Calculated properties

Cd2MgS2Se [Cm, #8] was studied in SevenNet-0 (machine-learned potential), where its unit cell volume equals 316.1 Å³ and its number of atoms in the cell equals 12.
Sn2InAg5 [I4/mmm, #139] was studied in r2SCAN, where its unit-cell volume (Z = 2) equals 318.1 Å³.
Within PBEsol, Al3V2 [C2/m, #12] is found to have a cell volume of 142.4 Å³ and a number of formula units Z of 2.
Within PET-OMat-S (machine-learned potential), Nb2TaHf2CN4 [Cm, #8] is found to have a unit-cell volume (20 atoms) of 228.9 Å³ and a volume per atom of 11.44 Å³.